DFT results

Calculations on Zr3Cr2Ga3 (P63/mcm) with GGA-PBEsol yield a unit cell volume (16 atoms) of 266.9 Å³ and a volume per atom of 16.68 Å³.
Calculations on S (P3221) with r²SCAN+rVV10 yield a unit cell volume (9 atoms) of 214.3 Å³.
Calculations on tetragonal CaH<sub>2</sub> (calcium dihydride) (P4<sub>2</sub>/mnm, No. 136) with OFR2 yield a cell volume (Z = 2) of 91.27 Å³.
With r²SCAN, we obtain for NbPd5Ag2 (I4/mmm) a cell volume of 251.4 Å³ and a number of formula units Z of 2.
With GGA-PBEsol, we obtain for orthorhombic Na<sub>3</sub>BaSr<sub>2</sub>AsSb<sub>2</sub> (Amm2, No. 38) a unit-cell volume of 553.1 Å³, a number of formula units Z of 2 and a volume per atom of 30.73 Å³.
Calculations on HfTaZn (Fmmm) with HSE06 yield a volume of the unit cell of 431.8 Å³ and a number of atoms in the cell of 24.
Calculations on orthorhombic Sr<sub>3</sub>GaP<sub>3</sub> (Cmce, No. 64) with r²SCAN yield a cell volume V of 1499 Å³, a number of formula units Z of 8 and a volume per atom of 26.77 Å³.
With GGA-PBEsol, we obtain for cubic antiperovskite Ba<sub>3</sub>SnN a unit cell volume of 161.7 Å³, a number of formula units Z of 1 and a volume per atom of 32.33 Å³.